Compound & Space group & System & Theory & Remark & Result \\
\hline
Zn6STe5 & P3m1 & - & DFT (PBEsol) & - & onset of strong absorption (10 per μm) 2.638 eV; reflectance at 589 nm 29.53 %; refractive index at 589 nm 3.365; extinction coefficient at 589 nm 0.216; refractive index at 193 nm 1.316; extinction coefficient at 193 nm 2.368 \\
Sr2SF2 & I4/mmm & - & r²SCAN+D4 & doubtful & hole mass (harmonic mean over directions) 1.099 m_e \\
Y4SnTe2Se & P2/m & - & r²SCAN+rVV10 & - & resistivity times mean free path along worst axis 32.2 ×10⁻¹⁶ Ω m² \\
Ga$_2$FeSe$_4$ & No. 111 & - & MACE-MPA-0 (machine-learned potential) & not the ground state & lowest optical phonon at the zone centre (negative if imaginary) 68.17 cm⁻¹ \\
InLaGeSe$_4$ & No. 4 & - & r²SCAN+rVV10 & - & gap slope with pressure -131 meV/GPa; computed gap slope with log volume 3.20 eV; computed least direct gap slope with log volume 1.82 eV; hydrostatic bulk modulus 24.4 GPa \\
VSe$_2$ & No. 166 & - & r²SCAN+rVV10 & - & states at the Fermi level per eV per atom of its element (V 3d) 1.06; states at the Fermi level per eV per atom of its element (Se 4p) 0.13 \\
CrCl$_2$F & No. 71 & - & r²SCAN+U+rVV10 & - & hole density of states mass 2.9 m_e; effective density of valence states at 300 K 1.3e+20 per cm³; distance to the next valence band of its spin 0.56 eV \\
MgP$_4$ & No. 14 & - & r²SCAN shifted to the HSE06 gap & - & computed onset above band gap 0.67 eV; onset of direct absorption at 10 per μm 2.83 eV; direct absorption at 589 nm 2.2 per μm; efficiency of an ideal solar cell 0.5 μm thick by direct absorption 19.2 % \\
P$_2$N$_6$H$_{10}$S & No. 14 & Va$_\text{N}$ defect & HSE06 hybrid DFT & further charges may be stable & transition level above valence band (+1/-1) 2.75 eV; transition level below conduction band (+1/-1) 2.90 eV \\
PdTa$_4$ & No. 69 & - & DFT (PBEsol) & - & volume 17 Å³/atom \\
C$_2$H$_{10}$MgN$_8$O$_4$ & No. 14 & - & r²SCAN+rVV10 & - & nearest neighbours (O–H) 0.98 Å; nearest neighbours (C–H) 1.08 Å; nearest neighbours (N–N) 1.30 Å; nearest neighbours (C–N) 1.33 Å; nearest neighbours (Mg–O) 2.05 Å \\
TaPt4Se8Te2 & P3m1 & - & r²SCAN+D3(BJ) & - & lowest optical phonon at the zone centre (negative if imaginary) 14.38 cm⁻¹ \\
HfZr3N2 & Amm2 & (010) surface, 3.8 Å film & DFT-LDA & - & work function 3.1 eV \\
ScY2AlN4 & I-4 & - & DFT (PBEsol) & - & elastic constant C13 130.4 GPa; elastic constant C33 146.9 GPa; elastic constant C44 68.71 GPa; Poisson's ratio (Hill average) 0.381; longitudinal speed of sound in a polycrystal 6.636 km/s; transverse speed of sound in a polycrystal 2.911 km/s \\
SnCdTe$_2$ & No. 123 & - & MACE-MPA-0 (machine-learned potential) & - & volume 31 Å³/atom \\
Gd2Si2O7 & P21/c & - & r2SCAN meta-GGA & - & field gradient Vzz (Gd) 20.3 ×10²¹ V/m²; field gradient's asymmetry (Gd) 0.45; quadrupole coupling size (Gd) 623 MHz; highest NQR line (Gd) 322 MHz; field gradient Vzz (Si) 1.99 ×10²¹ V/m²; field gradient's asymmetry (Si) 0.49 \\
PdPt$_7$ & No. 225 & - & DFT (PBEsol) & - & lowest optical phonon at the zone centre (negative if imaginary) 95.44 cm⁻¹; electron-phonon coupling constant λ 0.464; electrons' mean free path at 300 K 5.782 nm \\
BiAc$_2$K$_3$Se$_6$ & No. 12 & - & r²SCAN+rVV10 & - & electrons per atom (filled shells, Ac 5f) 0.5; band centre from the valence band top (filled shells, Ac 5f) -1.91 eV; electrons per atom (filled shells, Se 4p) 4.8; band centre from the valence band top (filled shells, Se 4p) -0.97 eV \\
AuSr$_2$P & No. 225 & - & mTASK & - & computed band gap 1.5 eV \\
Zn$_2$TeSe & No. 115 & Ni$_\text{Zn}$ defect & r²SCAN+rVV10 with HSE06 band edges & - & zero phonon line (hole capture at charge -1) 1.44 eV; relaxation energy (hole capture at charge -1) 0.16 eV; mean phonon energy (hole capture at charge -1) 18 meV; lower bound on the Huang Rhys factor (hole capture at charge -1) 8.8; classical barrier to nonradiative capture (hole capture at charge -1) 2.49 eV; emission peak if radiative (hole capture at charge -1) 1.27 eV \\
Pd$_5$CaSb$_2$ & No. 71 & - & r2SCAN meta-GGA & - & formation energy -0.6 eV/atom \\
ZrYSi & No. 129 & - & r2SCAN meta-GGA & - & plasma frequency 2.90 eV; rms Fermi velocity 3.21 ×10⁵ m/s; resistivity times mean free path 20.4 ×10⁻¹⁶ Ω m²; lowest plasma frequency 1.70 eV; highest plasma frequency 3.34 eV; resistivity times mean free path along best axis 15.9 ×10⁻¹⁶ Ω m² \\
Cu$_3$GeS$_4$ & No. 121 & - & r2SCAN meta-GGA & - & elastic constant (C11) 112 GPa; elastic constant (C12) 73.5 GPa; elastic constant (C13) 73.2 GPa; elastic constant (C33) 116 GPa; elastic constant (C44) 48.4 GPa; elastic constant (C66) 48.5 GPa \\
InP(110) covered by Ir & - & - & r2SCAN meta-GGA & - & interface energy 0.79 J/m² \\